Simulation summary

Within r2SCAN, orthorhombic ThOs2B2 in Fddd, No. 70 is found to have a unit cell volume of 606.4 Å³ and a number of formula units Z of 8.